{"formula": "Ag5Au4Sn", "sg": "No. 12", "xc": "DFT (r2SCAN)", "permittivity at 633 nm (ε1)": -16, "permittivity at 633 nm (ε2)": 9.5}
{"formula": "Ba2Pd6GaSn", "sg": "C2/m", "xc": "DFT (r2SCAN)", "permittivity at 633 nm (ε1)": 3.2, "permittivity at 633 nm (ε2)": 18}
{"formula": "CaAuZn2Si", "sg": "I4mm", "xc": "DFT (r2SCAN)", "permittivity at 633 nm (ε1)": 9.4, "permittivity at 633 nm (ε2)": 17}
{"formula": "Co2TiGa", "sg": "Fm-3m", "xc": "DFT (r2SCAN)", "permittivity at 633 nm (ε1)": 16, "permittivity at 633 nm (ε2)": 21}
{"formula": "ZrPd5Pt2", "sg": "No. 55", "xc": "DFT (r2SCAN)", "permittivity at 633 nm (ε1)": -10, "permittivity at 633 nm (ε2)": 28}
{"formula": "LaTiTaIr2", "sg": "No. 119", "xc": "DFT (r2SCAN)", "permittivity at 633 nm (ε1)": 2.1, "permittivity at 633 nm (ε2)": 22}
{"formula": "C15 TaBe2", "xc": "DFT (r2SCAN)", "permittivity at 633 nm (ε1)": -7.1, "permittivity at 633 nm (ε2)": 16}
{"formula": "Sc3Zr3RuTe2", "sg": "No. 189", "xc": "DFT (r2SCAN)", "permittivity at 633 nm (ε1)": -0.28, "permittivity at 633 nm (ε2)": 16}
{"formula": "Mg2Au8In", "sg": "Immm", "xc": "DFT (r2SCAN)", "permittivity at 633 nm (ε1)": -18, "permittivity at 633 nm (ε2)": 13}
{"formula": "La2Rh2Ag", "sg": "Immm", "xc": "DFT (r2SCAN)", "permittivity at 633 nm (ε1)": 3.3, "permittivity at 633 nm (ε2)": 19}
{"formula": "ScHf2Rh5", "sg": "Pbam", "xc": "DFT (r2SCAN)", "permittivity at 633 nm (ε1)": 4.5, "permittivity at 633 nm (ε2)": 24}
{"formula": "Ca2Ni4GeP3", "sg": "P-4m2", "xc": "DFT (r2SCAN)", "permittivity at 633 nm (ε1)": -4.1, "permittivity at 633 nm (ε2)": 11}
{"formula": "Zr5AgBi3", "sg": "No. 193", "xc": "DFT (r2SCAN)", "permittivity at 633 nm (ε1)": 2.3, "permittivity at 633 nm (ε2)": 19}
{"formula": "Ca2MgPd4Sb3", "sg": "No. 115", "xc": "DFT (r2SCAN)", "permittivity at 633 nm (ε1)": -5.0, "permittivity at 633 nm (ε2)": 8.3}
{"formula": "BaAu2Ge2", "sg": "No. 139", "xc": "DFT (r2SCAN)", "permittivity at 633 nm (ε1)": -6.6, "permittivity at 633 nm (ε2)": 8.9}
{"formula": "CeRh3", "sg": "No. 221", "xc": "DFT (r2SCAN)", "permittivity at 633 nm (ε1)": -16, "permittivity at 633 nm (ε2)": 21}
{"formula": "BaRu2Ga9", "sg": "No. 191", "xc": "DFT (r2SCAN)", "permittivity at 633 nm (ε1)": 3.3, "permittivity at 633 nm (ε2)": 29}
{"formula": "BaCu3Rh4O12", "sg": "No. 204", "xc": "r2SCAN+U", "permittivity at 633 nm (ε1)": 11, "permittivity at 633 nm (ε2)": 6.6}
{"formula": "BaAgAu3", "sg": "Cmcm", "xc": "DFT (r2SCAN)", "permittivity at 633 nm (ε1)": -4.1, "permittivity at 633 nm (ε2)": 15}
{"formula": "W2C", "sg": "P-31m", "xc": "DFT (r2SCAN)", "permittivity at 633 nm (ε1)": 1.3, "permittivity at 633 nm (ε2)": 19}
{"formula": "CaPdAuGa2", "sg": "No. 119", "xc": "DFT (r2SCAN)", "permittivity at 633 nm (ε1)": -11, "permittivity at 633 nm (ε2)": 10}
{"formula": "Cs2KTe3", "sg": "No. 63", "xc": "r2SCAN+rVV10", "permittivity at 633 nm (ε1)": 1.2, "permittivity at 633 nm (ε2)": 0.26}
{"formula": "Ca2NiC2", "sg": "No. 15", "xc": "DFT (r2SCAN)", "permittivity at 633 nm (ε1)": 4.8, "permittivity at 633 nm (ε2)": 3.4}
{"formula": "Rb2TlTeS", "sg": "No. 11", "xc": "r2SCAN+rVV10", "permittivity at 633 nm (ε1)": 4.7, "permittivity at 633 nm (ε2)": 1.1}